compound, space group, case, theory, result
Ti₈C₅, R-3m, -, r2SCAN with the coupling to phonons, "Sommerfeld coefficient γ in r2SCAN, with any correction for spin-orbit coupling 11.06 mJ/(mol K²)"
Ca₁₀Sb₄O₃, I4/mmm, -, "Eliashberg theory (on r2SCAN's linear response, with PBEsol's spin-orbit correction)", "Sommerfeld coefficient γ in r2SCAN, with any correction for spin-orbit coupling 19.83 mJ/(mol K²); superconducting temperature by anisotropic Eliashberg theory in r2SCAN, with any correction for spin-orbit coupling 0.2 K; electron-phonon coupling λ in r2SCAN, with any correction for spin-orbit coupling 0.30; superconducting temperature by isotropic Eliashberg theory in r2SCAN, with any correction for spin-orbit coupling 0.0 K; product of λ and the phonons' mean square energy 131.8 meV²; logarithmic mean energy of the phonons that couple in r2SCAN, with any correction for spin-orbit coupling 16.3 meV"
TiVC₂, R-3m, -, r2SCAN with the coupling to phonons, "Sommerfeld coefficient γ in r2SCAN, with any correction for spin-orbit coupling 5.73 mJ/(mol K²)"
DyMoC2, Pnma, -, r2SCAN with the coupling to phonons, "Sommerfeld coefficient γ in r2SCAN, with any correction for spin-orbit coupling 4.53 mJ/(mol K²)"
Nb2Te2S, P21/m, -, "Eliashberg theory (on r2SCAN's linear response, with PBEsol's spin-orbit correction)", "Sommerfeld coefficient γ in r2SCAN, with any correction for spin-orbit coupling 7.17 mJ/(mol K²); superconducting temperature by anisotropic Eliashberg theory in r2SCAN, with any correction for spin-orbit coupling 3.2 K; electron-phonon coupling λ in r2SCAN, with any correction for spin-orbit coupling 0.64; superconducting temperature by isotropic Eliashberg theory in r2SCAN, with any correction for spin-orbit coupling 2.6 K; London penetration depth without defects in r2SCAN, with any correction for spin-orbit coupling 139 nm; coherence length without defects in r2SCAN, with any correction for spin-orbit coupling 91 nm"
BaYZn₂Ge₂, P-3m1, spin-orbit: if heavy, r2SCAN with the coupling to phonons, "Sommerfeld coefficient γ in r2SCAN, with any correction for spin-orbit coupling 14.33 mJ/(mol K²)"
MnP-type NiGe, -, -, r2SCAN with the coupling to phonons, "Sommerfeld coefficient γ in r2SCAN, with any correction for spin-orbit coupling 1.61 mJ/(mol K²)"
ScAl₄Ti₅N₁₀, P3m1, spin-orbit: if heavy, r2SCAN with the coupling to phonons, "Sommerfeld coefficient γ in r2SCAN, with any correction for spin-orbit coupling 18.09 mJ/(mol K²)"
BaTa₄O₆, P4/mmm, -, "Eliashberg theory (on r2SCAN's linear response, with PBEsol's spin-orbit correction)", "Sommerfeld coefficient γ in r2SCAN, with any correction for spin-orbit coupling 5.28 mJ/(mol K²); superconducting temperature by anisotropic Eliashberg theory in r2SCAN, with any correction for spin-orbit coupling 0.0 K; electron-phonon coupling λ 0.23; superconducting temperature by isotropic Eliashberg theory 0.0 K; product of λ and the phonons' mean square energy in r2SCAN, with any correction for spin-orbit coupling 306 meV²; logarithmic mean energy of the phonons that couple in r2SCAN, with any correction for spin-orbit coupling 27.0 meV"
YMg2In3, Cmmm, -, r2SCAN with the coupling to phonons, "Sommerfeld coefficient γ in r2SCAN, with any correction for spin-orbit coupling 6.91 mJ/(mol K²)"
MoZn₃, I4/mmm, spin-orbit: if heavy, r2SCAN with the coupling to phonons, "Sommerfeld coefficient γ in r2SCAN, with any correction for spin-orbit coupling 5.51 mJ/(mol K²)"
Nb7Rh, R-3m, -, r2SCAN with the coupling to phonons, "Sommerfeld coefficient γ in r2SCAN, with any correction for spin-orbit coupling 19.84 mJ/(mol K²)"